Computed values

| Crystal | Symmetry | System | Functional | Remark | Result |
|---|---|---|---|---|---|
| Rh2O3(II) | - | V_{O}, 4c site (0, 0.55, 0.25) | HSE06 | - | transition level above valence band (0/-1) 1.57 eV; transition level below conduction band (0/-1) 0.97 eV; transition level above valence band (-1/-2) 2.13 eV |
| francium zinc fluoride (Fr2ZnF4) | #139 | - | r2SCAN | - | energy above hull 0.0 meV/atom; density 6.98 g/cm³; formation energy with spin-orbit coupling -2.778 eV/atom |
| MgBeGe2P4 | #82 | under biaxial strain of -1% in the (110) plane | HSE06 | - | computed band gap 1.84 eV |
| cesium niobium fluoride (CsNbF3) | #221 | - | HSE06 | doubtful: the cells may be in different spin or electronic states, so their differences needn't come from the stated change | highest zone-centre vibration of the computed cell 412.5 cm⁻¹ |